r2SCAN gives Ca2BeSi2O7 (P-42_1m, #113) a k²_max (thickness-shear mode) of 6.0 %, a highest e31,f of a substrate-clamped film of 0.59 C/m² and a largest ratio of the squared effective piezoelectric coefficient e31,f to the absolute permittivity of 4.6 GPa.